{"compound": "In4GaP3Sb2", "space_group": "R3m", "method": "HISS", "volume of the unit cell (hexagonal axes) [Å³]": 828.0, "number of formula units Z": 3}
{"compound": "Sr3Sc2O5S", "space_group": "P4/mmm", "method": "MACE-MPA-0 (machine-learned potential)", "unit cell volume (11 atoms) [Å³]": 181.9}
{"compound": "In1 N4 Sc2 Y1", "space_group": "C2/m", "method": "PET-MAD-S 1.6+D3(BJ) (machine-learned potential)", "unit cell volume (16 atoms) [Å³]": 197.7, "volume per atom [Å³]": 12.36}
{"compound": "O5 Ti1 W1", "space_group": "Pmn2_1", "method": "PET-OMAD-S (machine-learned potential)", "unit cell volume [Å³]": 183.0, "number of formula units Z": 2, "volume per atom [Å³]": 13.07}